Crystal & Space group & Theory & net spin moment [Bohr magnetons per atom] \\
\hline
monoclinic LiV2O2(BO3) & P21/c, #14 & r2SCAN+U & 0.00 \\
orthorhombic Cs3NpSe4 & Cmmm, #65 & r2SCAN+rVV10 & 0.00 \\